Simulation summary

According to LDA, the strontium ruthenium oxide SrRu<sub>2</sub>O<sub>6</sub> in P-31m has a unit-cell volume of 117.1 Å³ and a number of atoms in the cell of 9.

At the r²SCAN level, Sb<sub>2</sub>OSe<sub>2</sub> in Cmc2<sub>1</sub> shows a unit-cell volume of 478.6 Å³ and a number of formula units Z of 4.

According to r²SCAN, Li3Mg6HfTaO12 in F222 has a unit-cell volume (Z = 4) of 912.6 Å³.

According to GGA-PBEsol, cubic perovskite BaZrO<sub>3</sub> has a unit-cell volume (Z = 1) of 73.30 Å³ and a volume per atom of 14.66 Å³.

According to r²SCAN, CaBeB<sub>4</sub>O<sub>8</sub> in P2<sub>1</sub> has a unit-cell volume of 232.4 Å³ and a number of atoms in the cell of 28.

According to r2SCAN+rVV10, Pt<sub>2</sub>Cu intermetallic in P-3m1 has a unit-cell volume of 42.09 Å³ and a number of formula units Z of 1.

According to SevenNet-l3i5 (machine-learned potential), Dion–Jacobson layered perovskite CsLaNb<sub>2</sub>O<sub>7</sub> has a unit-cell volume of 180.2 Å³ and a number of atoms in the cell of 11.

According to GGA-PBE, Y<sub>3</sub>MnCo<sub>2</sub> intermetallic in I4<sub>1</sub>/amd has a unit-cell volume (Z = 8) of 941.8 Å³.